## orthorhombic ZrTiNi (space group Imma, No. 74)
r²SCAN results
lowest zone-centre optical mode frequency: -98 cm^-1
maximum phonon frequency ω_max at the Gamma point (no NAC): 308 cm^-1

## monoclinic HgAlS₂ (space group C2/m, No. 12)
r2SCAN+rVV10 results
lowest zone-centre optical mode frequency: 41 cm^-1
max. Gamma-point phonon frequency (incl. LO/TO splitting): 512 cm^-1

## ZnAl2SiP4 (space group P-42m)
r2SCAN+rVV10 results
lowest zone-centre optical mode frequency: 118 cm^-1
max. Gamma-point phonon frequency (incl. LO/TO splitting): 508 cm^-1

## tetragonal Tl₂Po₂O₅ (space group I4̄m2, No. 119)
r2SCAN+rVV10 results
lowest zone-centre optical mode frequency: -27 cm^-1
max. Gamma-point phonon frequency (incl. LO/TO splitting): 670 cm^-1

## monoclinic silica (space group C2/m, No. 12)
r2SCAN+rVV10 results
lowest zone-centre optical mode frequency: 14 cm^-1
max. Gamma-point phonon frequency (incl. LO/TO splitting): 1281 cm^-1

## monoclinic Li₂HgSe₂ (space group C2/m, No. 12)
r2SCAN+rVV10 results
lowest zone-centre optical mode frequency: 49 cm^-1
max. Gamma-point phonon frequency (incl. LO/TO splitting): 391 cm^-1

## orthorhombic BaGa₂Te₄ (space group Cccm, No. 66)
r2SCAN+rVV10 results
lowest zone-centre optical mode frequency: 29 cm^-1
max. Gamma-point phonon frequency (incl. LO/TO splitting): 237 cm^-1

## rhombohedral CsGeBr3 (space group R3m)
r2SCAN+rVV10 results
lowest zone-centre optical mode frequency: 39 cm^-1
max. Gamma-point phonon frequency (incl. LO/TO splitting): 208 cm^-1
average polar-mode frequency ⟨ω⟩: 68 cm^-1

## beta-boron trioxide (space group Cmc2₁, No. 36)
r2SCAN+rVV10 results
lowest zone-centre optical mode frequency: 297 cm^-1
max. Gamma-point phonon frequency (incl. LO/TO splitting): 1537 cm^-1